Simulation summary

Q: What does DFT-r2SCAN give for Ba2CaTeO6 (Fm-3m)?
A: The Frohlich constant for electrons is 2.52, the electron polaron binding energy Ep is 133 meV, the m*_pol (electron) is 0.80 m₀, the Fröhlich polaron coupling constant for holes is 5.48, the binding energy of the hole polaron is 305 meV and the average LO phonon energy is 51 meV.

Task: estimate the DFT-r2SCAN result for Sr2GaTaO6 (I4/m).
Answer: Frohlich constant for electrons 3.57, electron polaron binding energy Ep 270 meV, m*_pol (electron) 3.9 m₀, Fröhlich polaron coupling constant for holes 3.97 and binding energy of the hole polaron 302 meV